| Formula | Symmetry | Method | Calculated E$_{g}$^opt (G0W0+BSE) [eV] | Lowest G₀W₀-BSE excitation energy at Q = 0 [eV] | Calculated exciton binding energy included in the optical gap [eV] |
|---|---|---|---|---|---|
| Sn$_{3}$Si$_{2}$O(PO$_{4}$)$_{6}$ | R$\bar{3}$, rhombohedral | G0W0 with the Bethe-Salpeter equation (from r2SCAN) | 6.81 | 6.81 | 1.15 |